## tetragonal Hf2VN3 [I4/mmm]
DFT (PBEsol) results
unit cell volume (Z = 2): 127.7 Å³